Computed values

Q: What does HSE06 hybrid DFT give for Na2InSbI6 in R3?
A: The frequency of the lowest Γ-point optical mode (negative values denote imaginary frequencies) is 29.98 1/cm.

Task: estimate the r2SCAN+rVV10 with HSE06 band edges result for a tetragonal Ba₂ZnN₂(001)/tetragonal AgAlS₂(101) heterostructure.
Answer: valence band offset (Ba₂ZnN₂ relative to AgAlS₂) 2.32 eV and conduction band offset (Ba₂ZnN₂ relative to AgAlS₂) 0.32 eV

Task: estimate the r2SCAN+rVV10 with HSE06 band edges result for the 2D heterostructure phosphorene/BiI₃ (remark: this method failed a lab check: barrier for holes).
Answer: valence band offset (BiI₃ relative to phosphorene) -1.403 eV

Q: What does MS1 give for TaZnGe2 in P4/mmm?
A: The volume is 16.1 Å3/atom.

Task: estimate the HSE06 + SOC result for holes in Na2ZnGe in Cmcm.
Answer: maximum PF/τ at 300 K 2.2 ×10¹⁰ W/(m K² s), maximum PF/τ at 600 K 10 ×10¹⁰ W/(m K² s) and maximum PF/τ at 900 K 25 ×10¹⁰ W/(m K² s)

Q: What does r2SCAN meta-GGA give for CuV2O6 in C2/c (remark: without LO-TO splitting)?
A: The maximum zone-center phonon frequency (no LO-TO splitting) is 958 1/cm.

Q: What does r2SCAN+U give for CuSbBO₅ in C2/c?
A: The average Cu Bader charge is 1.25 e, the average Sb Bader charge is 3.16 e, the average B Bader charge is 2.44 e and the average O Bader charge is -1.37 e.

Task: estimate the r2SCAN meta-GGA result for Fe₄MnNb in F-43m.
Answer: reflectance (λ = 450 nm) 53 %, reflectance (λ = 550 nm) 61 %, reflectance (λ = 633 nm) 62 % and reflectance (λ = 650 nm) 62 %